Simulation summary

Compound, Space group, System, experimental value, Theory, Sommerfeld parameter γ [mJ/(mol K²)]
HfCo2Cu, P4/mmm, on the lattice of HfRh2Cu, -, PBEsol+DMFT, 40.16
MgZrPd2, Fm-3m, -, -, PBEsol+DMFT, 5.636
HfCo2Sn, P4_2/mmc, -, -, PBEsol+DMFT, 21.780
Ti2WNbC4, P4mm, -, -, PBEsol+DMFT, 7.376
Ni2SnSb, P-6m2, "(11-20) surface, 3.9 Å film", -, PBEsol+DMFT, 4.012
Al7Ni5, Pmm2, -, -, PBEsol+DMFT, 14.44
MnFeAl, Fmm2, -, -, PBEsol+DMFT, 10.488
WC-type NbN, P-6m2, -3% biaxial strain in the (10-10) plane, unstrained NbN (phase not stated): Sommerfeld coefficient = 2.6 mJ/(mol K²) (low-temperature specific heat), PBEsol+DMFT, 0.464
Ta5Mn4Ni, P4/mmm, -, -, PBEsol+DMFT, 17.10
NbMo3Se6Te2, P3m1, -, -, PBEsol+DMFT, 14.17
Ti6CuTeSe, P-6, -, -, PBEsol+DMFT, 15.498
Ir3Rh2(110) surface, I4/mmm, d_slab = 3.8 Å, -, PBEsol+DMFT, 28.825
Cr6RuPd, Pm-3, -, -, PBEsol+DMFT, 30.416
TiAgCu, I4mm, in the ZrAgCu lattice, -, PBEsol+DMFT, 13.788
NbAgNi4, F-43m, -, -, PBEsol+DMFT, 11.400
ordered Ta0.5Nb0.5N, Pmma, "SL with (m, n) = (1, 1)", -, PBEsol+DMFT, 0.996
Ag2AuVS4, I-42m, -, -, PBEsol+DMFT, 2.448
HfW2CrN2, P4mm, in the TiW2CrN2 lattice, -, PBEsol+DMFT, 4.104
BaFePtP2, F222, -, -, PBEsol+DMFT, 28.020
Ti3VC2P2, P3m1, -, -, PBEsol+DMFT, 10.440
RuPd4IrSi3, Amm2, -, -, PBEsol+DMFT, 14.670
YNiHgSn2, I-4m2, -, -, PBEsol+DMFT, 3.825
MnRuP4, P2/m, -, -, PBEsol+DMFT, 26.058
Ti2Ni6B, Fm-3m, -, -, PBEsol+DMFT, 37.908